Simulation summary

compound  symmetry  functional  imaginary part of the dielectric constant due to interband transitions at 3 eV  imaginary part of the dielectric constant due to interband transitions at 5 eV
Cr2ZnC  P63/mmc  r²SCAN  15  11